Computed values

## NaBrCl2 in #166
PET-MAD-S 1.6 (machine-learned potential) results
remark: doubtful: it relaxed to a cell whose proportions differ from the given one's by over 8%
conventional cell volume (hexagonal axes): 317.5 Å³
number of formula units Z: 3

## Li4HCl3 in #221
PET-OMAD-S (machine-learned potential) results
conventional cell volume: 120.2 Å³
number of formula units Z: 1
volume per atom: 15.03 Å³

## mercury gallium selenide in #111
LDA results
conventional cell volume (Z = 1): 173.0 Å³

## Ti3Mn2Si3 in P63/mcm
r2SCAN results
conventional cell volume (16 atoms): 218.1 Å³
volume per atom: 13.63 Å³

## NbZnPt2 in P4/mmm
r2SCAN results
conventional cell volume (4 atoms): 61.96 Å³
volume per atom: 15.49 Å³

## Cs2Rb2AgAuP2 in #5
PET-OMat-S+D3(BJ) (machine-learned potential) results
conventional cell volume: 514.9 Å³
number of atoms in the cell: 16

## CaY3 in Pm-3m
r2SCAN results
conventional cell volume (Z = 1): 142.8 Å³
volume per atom: 35.71 Å³

## wurtzstannite copper zinc silicon selenide
rVV10 results
conventional cell volume (Z = 2): 356.7 Å³

## Cs2KHfOF5 in I4mm
r2SCAN results
conventional cell volume: 398.4 Å³
number of atoms in the cell: 20
volume per atom: 19.92 Å³

## Na2Li2CaP2 in R-3m
LDA results
conventional cell volume (hexagonal axes): 386.8 Å³
number of formula units Z: 3
volume per atom: 18.42 Å³

## BaPtAl in #194
vdW-DF3-opt2 results
conventional cell volume (Z = 2): 160.7 Å³
volume per atom: 26.79 Å³

## Al4Ge3 in #227
r2SCAN results
conventional cell volume: 1208 Å³
number of formula units Z: 8
volume per atom: 21.58 Å³

## cupric oxide in #186
MACE-MPA-0 (machine-learned potential) results
conventional cell volume (Z = 2): 46.17 Å³

## (SO2)(Cl2) in #13
rev-vdW-DF2 results
conventional cell volume: 219.7 Å³
number of atoms in the cell: 10

## scheelite-type potassium pertechnetate in #88
revPBE results
conventional cell volume: 480.9 Å³
number of atoms in the cell: 24
volume per atom: 20.04 Å³

## ZrGa2Al in P4/mmm
r2SCAN results
conventional cell volume (4 atoms): 68.08 Å³

## Ti3V3Mo2WCo3 in #44
HSE06 results
conventional cell volume (Z = 2): 322.1 Å³

## Co2NiCu in #187
EAM (force field) results
conventional cell volume: 45.06 Å³
number of formula units Z: 1

## Ti6InBi in Pm-3
r2SCAN results
conventional cell volume (8 atoms): 149.6 Å³

## Li2Mg(CO3)2 in #148
r2SCAN results
conventional cell volume (hexagonal axes): 299.6 Å³
number of formula units Z: 3
volume per atom: 9.080 Å³

## Mg7Ga3 in #12
r2SCAN results
conventional cell volume: 399.6 Å³
number of atoms in the cell: 20

## CuBiO2 in #71
LDA+U results
conventional cell volume: 255.0 Å³
number of atoms in the cell: 16

## lutetium phosphate in #181
MACE-MPA-0 (machine-learned potential) results
conventional cell volume (Z = 3): 247.6 Å³

## Cu2ZnSiSe3S in #8
r²SCAN+rVV10 results
conventional cell volume (16 atoms): 320.0 Å³
volume per atom: 20.00 Å³